1. NbTaB<sub>4</sub> (Immm): SevenNet-l3i5 (machine-learned potential) unit cell volume 111.8 Å³, number of formula units Z 2